Computed values

crystal; space group; theory; result
BS; Fmm2; rev-vdW-DF2; "volume of the unit cell 220.1 Å³; number of atoms in the cell 16; volume per atom 13.76 Å³"
Pd4VSi5; P3m1; r2SCAN; "volume of the unit cell 159.7 Å³; number of formula units Z 1; volume per atom 15.97 Å³"
rubidium tungstate; C2/m; r2SCAN; "volume of the unit cell 572.0 Å³; number of atoms in the cell 28"
Ni3Rh3CoPt; Pmm2; SevenNet-0 (machine-learned potential); "volume of the unit cell 103.1 Å³; number of formula units Z 1"
CaCdPF; P4/nmm; WC; "volume of the unit cell (Z = 2) 142.4 Å³; volume per atom 17.79 Å³"
CdI2-type magnesium chloride; -; r2SCAN+rVV10; "volume of the unit cell 66.24 Å³; number of atoms in the cell 3; volume per atom 22.08 Å³"
RbAgS2O8; P-1; r2SCAN; "volume of the unit cell 177.8 Å³; number of atoms in the cell 12"
cubic barium fluoride; -; BLYP+D3; volume of the unit cell (Z = 4) 245.1 Å³